Computed values

Crystal & Symmetry & Theory & Result \\
\hline
Sr4N2HI & R-3m & r2SCAN+SOC & valence spin splitting 0.00 meV; valence spin splitting coefficient α 0.00 eV Å; conduction spin splitting 0.00 meV; conduction spin splitting coefficient α 0.00 eV Å \\
ZnTi(SO4)3 & R3c & r2SCAN+SOC & valence spin splitting 5 meV; valence spin splitting coefficient α 0.07 eV Å; conduction spin splitting 0.00 meV \\
In11Sb3O24 & P1 & r2SCAN+SOC & valence spin splitting 1 meV; conduction spin splitting 0.00 meV \\
TlGeSbO4 & P21/m & r2SCAN+SOC & valence spin splitting 0.00 meV; valence spin splitting coefficient α 0.00 eV Å; conduction spin splitting 0.00 meV; conduction spin splitting coefficient α 0.00 eV Å \\
Cs2KRh(CN)6 & P21/c & r2SCAN+SOC & valence spin splitting 0.00 meV; valence spin splitting coefficient α 0.00 eV Å; conduction spin splitting 0.00 meV; conduction spin splitting coefficient α 0.00 eV Å \\
KIrZnH6 & P312 & r2SCAN+SOC & valence spin splitting 140 meV; valence spin splitting coefficient α 0.48 eV Å; conduction spin splitting 79 meV \\
CdSbO2F & P21/m & r2SCAN+SOC & valence spin splitting 0.00 meV; valence spin splitting coefficient α 0.00 eV Å; conduction spin splitting 0.00 meV; conduction spin splitting coefficient α 0.00 eV Å \\
MgWO4 (magnesium tungsten oxide) & Pbcn & r2SCAN+SOC & valence spin splitting 0.00 meV; valence spin splitting coefficient α 0.00 eV Å; conduction spin splitting 0.00 meV; conduction spin splitting coefficient α 0.00 eV Å \\